{"compound": "triclinic CaSiAs2S6", "space_group": "P-1", "method": "r2SCAN", "net magnetic moment [μB per formula unit]": 0.00}
{"compound": "Rb2AgO2", "space_group": "Immm", "method": "r2SCAN", "net magnetic moment [μB per formula unit]": 0.00}